DFT results

| formula | symmetry | theory | energy above hull [meV/atom] | cohesive energy [eV/atom] | density [g/cm³] | lab value |
|---|---|---|---|---|---|---|
| AgAlSe$_2$ (silver aluminum selenide) | P3m1 | r²SCAN | 96 | 3.52 | 5.68 | AgAlSe2 (chalcopyrite, I-42d): density 5.07 g/cm³ (X-ray) |